DFT results

Task: estimate the PBEsol result for Rb2AuH (space group R-3m).
Answer: hole mass (harmonic mean over directions) 0.645 m_e, shear modulus (Hill average) 5.61 GPa, Young's modulus (Hill average) 14.35 GPa, elastic constant C11 15.34 GPa and elastic constant C12 6.75 GPa